Simulation summary

## Cs3TlNp3Se8 [R-3m]
r2SCAN+rVV10 results
5f orbital population per Np atom (occupied states): 4.0
band center ε_5f − E_VBM of occupied Np states: -1.02 eV
4p orbital population per Se atom (occupied states): 4.6
band center ε_4p − E_VBM of occupied Se states: -2.34 eV

## Sc3RuIn3Si2 [P-62m]
r2SCAN meta-GGA results
3d orbital population per Sc atom (occupied states): 1.8
Sc 3d-band center vs. EF (occupied states): -1.97 eV
4d orbital population per Ru atom (occupied states): 7.6
Ru 4d-band center vs. EF (occupied states): -1.77 eV
5s orbital population per In atom (occupied states): 1.0
In 5s-band center vs. EF (occupied states): -6.50 eV

## Rb2NaVOF5 [I4mm]
r2SCAN+U results
4p orbital population per Rb atom (occupied states): 6.0
band center ε_4p − E_VBM of occupied Rb states: -9.44 eV
3d orbital population per V atom (occupied states): 2.9
band center ε_3d − E_VBM of occupied V states: -3.39 eV
2p orbital population per O atom (occupied states): 4.8
band center ε_2p − E_VBM of occupied O states: -3.03 eV

## ErCu2Si2 [I4/mmm]
r2SCAN meta-GGA results
5d orbital population per Er atom (occupied states): 2.4
Er 5d-band center vs. EF (occupied states): -3.15 eV
3d orbital population per Cu atom (occupied states): 9.7
Cu 3d-band center vs. EF (occupied states): -3.97 eV
3p orbital population per Si atom (occupied states): 3.2
Si 3p-band center vs. EF (occupied states): -3.81 eV

## Fr2Cu2TiS4 [P4_2/mcm]
r2SCAN+rVV10 results
3d orbital population per Cu atom (occupied states): 9.7
band center ε_3d − E_VBM of occupied Cu states: -1.74 eV
3d orbital population per Ti atom (occupied states): 2.8
band center ε_3d − E_VBM of occupied Ti states: -2.58 eV
3p orbital population per S atom (occupied states): 4.9
band center ε_3p − E_VBM of occupied S states: -2.90 eV

## C6H4Br2S3 [P2_1/c]
r2SCAN+rVV10 results
2p orbital population per C atom (occupied states): 3.1
1s orbital population per H atom (occupied states): 0.6
band center ε_1s − E_VBM of occupied H states: -6.13 eV
3p orbital population per S atom (occupied states): 4.0
band center ε_3p − E_VBM of occupied S states: -3.75 eV
4p orbital population per Br atom (occupied states): 5.0

## AcH(CN2) [P2_1/m]
r2SCAN meta-GGA results
2p orbital population per N atom (occupied states): 3.8
band center ε_2p − E_VBM of occupied N states: -3.11 eV
1s orbital population per H atom (occupied states): 1.1
band center ε_1s − E_VBM of occupied H states: -0.98 eV

## Cs2Zn3I8 [Cm]
r2SCAN+rVV10 results
5p orbital population per Cs atom (occupied states): 6.0
band center ε_5p − E_VBM of occupied Cs states: -7.37 eV
3d orbital population per Zn atom (occupied states): 10
band center ε_3d − E_VBM of occupied Zn states: -6.20 eV
5p orbital population per I atom (occupied states): 5.6
band center ε_5p − E_VBM of occupied I states: -1.40 eV

## Ti2VIr2CuAl2 [P-4m2]
r2SCAN meta-GGA results
3d orbital population per Ti atom (occupied states): 2.9
Ti 3d-band center vs. EF (occupied states): -2.38 eV
3d orbital population per V atom (occupied states): 3.9
V 3d-band center vs. EF (occupied states): -1.73 eV
5d orbital population per Ir atom (occupied states): 8.0
Ir 5d-band center vs. EF (occupied states): -3.43 eV

## LaPd2Ge2 [P4/nmm]
r2SCAN meta-GGA results
4s orbital population per Ge atom (occupied states): 1.4
Ge 4s-band center vs. EF (occupied states): -8.77 eV
4p orbital population per Ge atom (occupied states): 2.8
Ge 4p-band center vs. EF (occupied states): -3.08 eV

## RhPt5In2 [Pbam]
r2SCAN meta-GGA results
4d orbital population per Rh atom (occupied states): 8.3
Rh 4d-band center vs. EF (occupied states): -2.15 eV
5d orbital population per Pt atom (occupied states): 9.0
Pt 5d-band center vs. EF (occupied states): -3.21 eV
5s orbital population per In atom (occupied states): 1.1
In 5s-band center vs. EF (occupied states): -6.45 eV

## TlGaMo2O8 [P-3m1]
r2SCAN meta-GGA results
4p orbital population per Ga atom (occupied states): 0.7
band center ε_4p − E_VBM of occupied Ga states: -4.33 eV
4d orbital population per Mo atom (occupied states): 3.4
band center ε_4d − E_VBM of occupied Mo states: -3.56 eV
2p orbital population per O atom (occupied states): 4.8
band center ε_2p − E_VBM of occupied O states: -1.91 eV